Calculated properties

compound; space group; functional; result
CoLiBO₃; P-1; r²SCAN+U; "unit cell volume 116.5 Å³; number of atoms in the cell 12; volume per atom 9.710 Å³"
thallium cerium yttrium selenide (Tl₃CeY₂Se₆); C2/m; r²SCAN+rVV10; unit cell volume (24 atoms) 704.9 Å³